When the (0001) surface of Ti$_{7}$C$_{5}$As$_{4}$ (R$\bar{3}$m, No. 166) (slab: large) is calculated with r2SCAN, the fluorine adsorption energy calculated with the r²SCAN functional is 0.60 eV.
We ran r2SCAN on the (001) surface of Ti$_{5}$GeSi$_{2}$ (Cmcm, No. 63) (slab: large) and found that its fluorine adsorption energy calculated with the r²SCAN functional is -2.75 eV.